At the MACE-MPA-0 (machine-learned potential) level, cubic RbOs$_2$S$_6$ [Fd$\bar{3}$m] shows a unit-cell volume (Z = 8) of 1693 Å³.
At the r2SCAN level, rhombohedral TlAuO$_2$ [R$\bar{3}$m] shows a conventional cell volume (hexagonal axes, 12 atoms) of 196.4 Å³.
According to PET-OMAD-S (machine-learned potential), tetragonal Mg$_3$Au$_4$Zn [P4/mmm] has a conventional cell volume of 133.7 Å³ and a number of formula units Z of 1.
According to r2SCAN, orthorhombic SrCaSn [Pnma] has a volume of the unit cell (12 atoms) of 420.0 Å³.
According to LDA, rhombohedral KAlC$_2$O$_6$ [R$\bar{3}$] has a volume of the unit cell (hexagonal axes, 30 atoms) of 324.6 Å³ and a volume per atom of 10.82 Å³.
According to r2SCAN, hexagonal SnGe [P6$_3$mc] has a cell volume of 114.9 Å³, a number of atoms in the cell of 4 and a volume per atom of 28.73 Å³.
According to r2SCAN, tetragonal CdZnSb$_3$As [P4$_1$] has a cell volume V of 752.6 Å³ and a number of formula units Z of 4.
At the r2SCAN level, tetragonal ScMg$_3$Au$_{12}$ [P4/mmm] shows a unit cell volume of 280.8 Å³, a number of atoms in the cell of 16 and a volume per atom of 17.55 Å³.